According to PBEsol+DMFT, NbSi [Fm3̄m] has a γ of 3.656 mJ/(mol K²).
According to PBEsol+DMFT, Mo₅Ni₆Al [Immm] has a γ of 35.48 mJ/(mol K²).
At the PBEsol+DMFT level, Ba2RhAgN [P4/mmm] shows a γ of 4.420 mJ/(mol K²).
At the PBEsol+DMFT level, CrRh6Sn [P4/mmm] shows a γ of 21.208 mJ/(mol K²).